Computed values

| Compound | Space group | Theory | Electron mobility in the cell [cm2/V·s] | Hole mobility (μ$_h$) of the cell's absorber [cm2/V·s] |
|---|---|---|---|---|
| tetragonal Zn$_2$SnSiP$_4$ | I-4 | AMSET (on r2SCAN's bands) | 289.7 | 179.2 |